Compound; Symmetry; Theory; Result
Li2PoS3; P2_1/c; r2SCAN; "mean Bader charge (Li) 0.91 e; mean Bader charge (Po) 1.43 e; mean Bader charge (S) -1.08 e"
B3H12KZn; R3; r2SCAN; "mean Bader charge (K) 0.89 e; mean Bader charge (Zn) 1.07 e; mean Bader charge (B) 1.78 e; mean Bader charge (H) -0.61 e"
Au8Ba3Zn3; C2/m; r2SCAN; "mean Bader charge (Ba) 1.35 e; mean Bader charge (Au) -0.67 e; mean Bader charge (Zn) 0.42 e"
AtCs; Pm-3m; r²SCAN+rVV10; "mean Bader charge (Cs) 0.79 e; mean Bader charge (At) -0.79 e"
GeNi2Zn3; Fd-3m; r2SCAN; "mean Bader charge (Ni) -0.35 e; mean Bader charge (Zn) 0.25 e; mean Bader charge (Ge) -0.03 e"
BaLaCuSi3; Fmmm; r2SCAN; "mean Bader charge (Ba) 1.17 e; mean Bader charge (La) 1.45 e; mean Bader charge (Cu) -0.42 e; mean Bader charge (Si) -0.73 e"
Fe2LiNaO12Si4; C2; r²SCAN+U; "mean Bader charge (Na) 0.89 e; mean Bader charge (Li) 0.92 e; mean Bader charge (Fe) 2.00 e; mean Bader charge (Si) 3.33 e; mean Bader charge (O) -1.60 e"
AuSc5; C2/m; r2SCAN; mean Bader charge (Au) -2.50 e
Ge3Si; P-4m2; r2SCAN; "mean Bader charge (Ge) -0.11 e; mean Bader charge (Si) 0.33 e"
C15H14FNO2; C2; r²SCAN+rVV10; "mean Bader charge (C) 0.19 e; mean Bader charge (H) 0.10 e; mean Bader charge (O) -1.18 e; mean Bader charge (N) -1.28 e; mean Bader charge (F) -0.70 e"
RuSc3Zn2; P4/mmm; r2SCAN; "mean Bader charge (Sc) 1.47 e; mean Bader charge (Ru) -1.84 e; mean Bader charge (Zn) -1.29 e"
Sr4Pt3Ag; Pmm2; r2SCAN; "mean Bader charge (Sr) 1.34 e; mean Bader charge (Pt) -1.49 e; mean Bader charge (Ag) -0.92 e"